Computed values

| Crystal | Symmetry | Case | Functional | Remark | Result |
|---|---|---|---|---|---|
| Cu2BeGeTe4 | I-4, No. 82 | - | HSE06 | - | calculated energy gap 0.67 eV |
| AgAl5 | P-1, No. 2 | - | SevenNet-l3i5 (machine-learned potential) | - | incompressibility 65 GPa |
| Zr5Ru6In | Immm, No. 71 | - | r2SCAN | - | reflectivity for light of wavelength 450 nm 51 %; reflectivity for light of wavelength 550 nm 49 %; reflectivity for light of wavelength 633 nm 51 %; reflectivity for light of wavelength 650 nm 51 % |
| YHg | Pm-3m, No. 221 | - | r2SCAN | - | 1D u_rms(Y) at 0 K 0.044 Å; 1D u_rms(Hg) at 0 K 0.042 Å |
| RuSbAs | Pmn21, No. 31 | - | PBEsol | - | incompressibility 147 GPa |
| Zr2N2BrI | Pmm2, No. 25 | - | MN12-L | doubtful | orientationally averaged effective hole mass (harmonic average) 0.498 m_0 |
| Ta(110)/rock salt-structured NaF(001) | - | - | r2SCAN+rVV10 | - | separation between the metal and substrate slabs 2.51 Å |
| Sr4Bi2O9 | P21/c | self-trapped electron | r2SCAN | the carrier may be free | self-trapping energy 0.38 eV; E_c − E_t 1.03 eV; structural distortion energy ΔE_dist 0.65 eV |